{"formula": "zirconium nickel phosphide (Zr9Ni2P4)", "sg": "No. 127", "xc": "r2SCAN", "elastic constant (C11) [GPa]": 262, "elastic constant (C12) [GPa]": 73.2, "elastic constant (C13) [GPa]": 107, "elastic constant (C33) [GPa]": 214, "elastic constant (C44) [GPa]": 99.2, "elastic constant (C66) [GPa]": 74.6}
{"formula": "ZrMnIn5", "sg": "P4/mmm", "xc": "r2SCAN", "volume [Å³/atom]": 22.2}